Computed values

CaAg2 (Imma, orthorhombic) by r²SCAN → unscreened plasma energy of free electrons 5.25 eV, least unscreened plasma energy over polarisations 4.75 eV, lowest plasmon 8.53 eV, plasmonic quality −ε1/ε2 at 633 nm 0.96, sunlight absorbed by an opaque piece 28 %, daylight through a 10 nm film 35 %